Q: What does LDA give for AgBS2 (space group P21)?
A: The cell volume is 136.0 Å³ and the number of formula units Z is 2.

Task: estimate the r²SCAN result for yttrium protactinium oxide (YPaO$_4$) (space group I4$_1$/amd).
Answer: cell volume 308.6 Å³, number of atoms in the cell 24 and volume per atom 12.86 Å³